ordered Ba0.5Ca0.5O (space group Pnma), N replacing O, site 4c at 0.22 0.25 0.48 by r2SCAN with HSE06 band edges -> E_CBM - E(+3/+2) 3.60 eV, E(0/−1) - E_VBM 2.14 eV, E_CBM - E(0/−1) 2.13 eV
Au3Bi2Pd2 (space group P-1) by r²SCAN -> avg. Bader vol. (Pd) 17.7 Å3, avg. Bader vol. (Au) 21.0 Å3, avg. Bader vol. (Bi) 22.4 Å3
BaCa2MgO8Si2 (space group P-3), at 300 K by r²SCAN -> cubic-to-harmonic force ratio in percent at classical thermal displacements 14, percentage contribution of four-phonon processes to the scattering of heat-carrying phonons 13, wave-like tunneling share of κ_L in percent 13
Ga2SSc4 (space group C2/m) by r²SCAN -> interband contribution to ε_2 at 0.5 eV 52, interband contribution to ε_2 at 0.75 eV 31, interband contribution to ε_2 at 1 eV 29, interband contribution to ε_2 at 1.25 eV 26, interband contribution to ε_2 at 1.5 eV 17, interband contribution to ε_2 at 2 eV 16
AgMg3Zn2 (space group Cmmm) by r²SCAN -> interband contribution to ε_2 at 0.5 eV 65, interband contribution to ε_2 at 0.75 eV 49, interband contribution to ε_2 at 1 eV 58, interband contribution to ε_2 at 1.25 eV 55, interband contribution to ε_2 at 1.5 eV 33, interband contribution to ε_2 at 2 eV 13
CaZnSnAs2 (space group Cmc21) by r2SCAN shifted to the HSE06 gap -> long-wavelength limit of the optical refractive index n_∞ 3.53, electronic dielectric constant 12.5, real refractive index (589 nm) 4.68, static electronic birefringence 0.106, 589 nm birefringence 0.815, photon energy at which the direct absorption coefficient reaches 1 μm⁻¹ 1.50 eV
(001)-oriented Ca2CoO6Te surface (space group P21/c), half a plane of Ca2O2 termination above 2 O by r2SCAN+U -> depth of empty surface states below the conduction band minimum 0.30 eV, tensile surface stress τ averaged over in-plane directions 1.7 N/m
(110)-oriented Ge5Te6 surface (space group C2/m), 17.5 Å film by r²SCAN (remark: doubtful: the cells may differ in a second way, such as a distortion that only some of them made, so their differences needn't come from the stated change) -> work function Φ 4.93 eV
BaBi2Mn2 (space group I4/mmm), at 2 GPa by PBEsol+SOC -> net magnetic moment μ 0.00 Bohr magnetons per atom
Bi2PPd8 (space group Immm) by r²SCAN -> G 26.7 GPa, modulus of elasticity 75.2 GPa, Poisson ratio (ν) 0.41, ρ 11.6 g/cm³, bulk modulus 134 GPa, universal anisotropy index A^U 0.64
Ca3O12Si3Y2 (space group Ia-3d) by r²SCAN -> average on-site force constant of Ca 115 N/m, average on-site force constant of Y 287 N/m, average on-site force constant of Si 676 N/m, average on-site force constant of O 264 N/m
LiBaEuO3 (space group Cmcm) by r²SCAN -> size of the Ba NMR quadrupolar coupling C_Q 24.7 MHz, highest Ba NQR frequency 12.4 MHz
B2 CaCd (space group Pm-3m) by r2SCAN+rVV10 -> average volume per atom 27.3 A^3/atom
CuLa2Ni2 (space group P4/mbm) by r²SCAN -> hyperbolic spectral bandwidth Δ(ħω) 0.00 eV, average interband ε₂ between 800 and 2500 nm 43
Ag4Al2Ga (space group P3m1) by r²SCAN -> ρλ product along the least favorable axis 18.7 ×10⁻¹⁶ Ω m²
C15H9N3O2 (space group P-1) by r2SCAN+rVV10 -> average volume per atom 9.5 A^3/atom
LaOs4Y (space group Pmma), 2 + 2 superlattice by GGA-PBEsol -> enthalpy of formation -0.10 eV/atom
C4MnN6 (space group P42/mnm) by r²SCAN -> enthalpy of formation 0.18 eV/atom
AuBrCs2 (space group P4/mmm) by HSE -> ρ 5.373 g/cm³, mean nearest-neighbour distance 3.778 angstrom, a 4.364 angstrom, cell parameter along the c axis 8.807 angstrom, average distance from the Br site to its 8 nearest neighbors 3.766 angstrom
Al3C3V4W2 (space group C2/c) by r²SCAN -> ρλ product along the least favorable axis 29.9 ×10⁻¹⁶ Ω m²
HfNTe (space group Pmmn) by r2SCAN+rVV10 -> average volume per atom 23.4 A^3/atom
B2Fe (space group Pnma) by r²SCAN (remark: without LO-TO splitting) -> highest optical phonon frequency at Γ 947 cm-1
Ac3S8Tl4Y (space group R-3m) by r2SCAN+rVV10 -> distance to the convex hull 54 meV per atom, cohesive energy per atom 4.82 eV/atom, ρ 6.47 g/cm³, formation energy with SOC -1.666 eV/atom
wurtzite GaN (space group P63mc), Ca on Ga's site next to interstitial F by HSE (remark: Ca_Ga–F_i(+1) can rearrange into a lower defect; Ca_Ga–F_i can rearrange into a lower defect; shallow levels aren't counted) -> max. stable charge state 1 e
Ba2Cu3NiSi2 (space group P3m1) by optB86b-vdW -> density of states N(E) averaged over approximately E_F ± 0.2 eV 0.429 states/eV per atom
MgRuScY (space group P4mm) by r²SCAN -> interband contribution to ε_2 at 0.5 eV 79, interband contribution to ε_2 at 0.75 eV 27, interband contribution to ε_2 at 1 eV 30, interband contribution to ε_2 at 1.25 eV 26, interband contribution to ε_2 at 1.5 eV 21, interband contribution to ε_2 at 2 eV 21
In2S4Sr (space group Fddd), interstitial In by r2SCAN+rVV10 with HSE06 band edges (remark: further charges may be stable) -> PL FWHM (300 K, electron capture, initial charge +2) 0.47 eV
CaMnO2 (space group P21/m) by r2SCAN+U -> effective electron mass at 14° to the ab-plane normal 0.38 m₀, electron effective mass along [010] 0.39 m₀, electron effective mass m_e* at 14° from a 0.42 m₀
Li2NiMo3N6 (space group P63/mcm), (11-22) surface by r²SCAN -> surface energy γ 1.75 J m-2
RbBi2(SeO3)F5 (space group P21/c) by r²SCAN -> distance to the convex hull 0.0 meV per atom, cohesive energy per atom 3.83 eV/atom, ρ 6.40 g/cm³, formation energy with SOC -2.003 eV/atom
AsCuNU (space group P4/nmm) by r²SCAN -> μ_0M 0.21 T, spin polarisation P(E_F) 72 %
FeO24P6Ti3V2 (space group R3) by r2SCAN+U -> elastic constant C15 -1.7 GPa